Calculated properties

Within r2SCAN, BiCaO6Sr2 (P21/c, no. 14) is found to have a product of resistivity and electron mean free path along the least favourable axis of 129 ×10⁻¹⁶ Ω m² and a current spin polarisation P of -100 %.
Within r2SCAN, NdCoAl4 (Pmma) is found to have a product of resistivity and electron mean free path along the least favourable axis of 53.7 ×10⁻¹⁶ Ω m².
AlCuHo (P-62m, no. 189) was studied in r2SCAN, where its product of resistivity and electron mean free path along the least favourable axis equals 17.0 ×10⁻¹⁶ Ω m².
Within r2SCAN, Zr4AgIn (Cmmm) is found to have a product of resistivity and electron mean free path along the least favourable axis of 22.7 ×10⁻¹⁶ Ω m².
Within r2SCAN, AuGa6Ru5 (Immm, no. 71) is found to have a product of resistivity and electron mean free path along the least favourable axis of 27.5 ×10⁻¹⁶ Ω m².
AuCaGe2Zn (I-4m2, no. 119) was studied in r2SCAN, where its product of resistivity and electron mean free path along the least favourable axis equals 22.8 ×10⁻¹⁶ Ω m².
Within r2SCAN, Ga2RuTi2 (P4/mbm, no. 127) is found to have a product of resistivity and electron mean free path along the least favourable axis of 115 ×10⁻¹⁶ Ω m².
AsPtS2Y4 (P2/m, no. 10) was studied in r2SCAN, where its product of resistivity and electron mean free path along the least favourable axis equals 37.7 ×10⁻¹⁶ Ω m².
Sc2Zn6Zr (P6/mmm, no. 191) was studied in r2SCAN, where its product of resistivity and electron mean free path along the least favourable axis equals 18.1 ×10⁻¹⁶ Ω m² and its current spin polarisation P equals -14 %.
Ca2Ag3Zn4 (Fmmm) was studied in r2SCAN, where its product of resistivity and electron mean free path along the least favourable axis equals 14.4 ×10⁻¹⁶ Ω m².
CuGeMn2Sn (Pmma, no. 51) was studied in r2SCAN, where its product of resistivity and electron mean free path along the least favourable axis equals 42.9 ×10⁻¹⁶ Ω m².
Within r2SCAN, B6Ir8Y3 (Fmmm, no. 69) is found to have a product of resistivity and electron mean free path along the least favourable axis of 128 ×10⁻¹⁶ Ω m².
Within r2SCAN, BaRh2Zn5 (Immm) is found to have a product of resistivity and electron mean free path along the least favourable axis of 25.9 ×10⁻¹⁶ Ω m².
Pd6Au2Ga (P42/mnm) was studied in r2SCAN, where its product of resistivity and electron mean free path along the least favourable axis equals 19.9 ×10⁻¹⁶ Ω m².
Within r2SCAN, AuLaSc (P4/nmm, no. 129) is found to have a product of resistivity and electron mean free path along the least favourable axis of 18.9 ×10⁻¹⁶ Ω m².
Within r2SCAN, B2Ni3Zn (C2/m, no. 12) is found to have a product of resistivity and electron mean free path along the least favourable axis of 20.2 ×10⁻¹⁶ Ω m².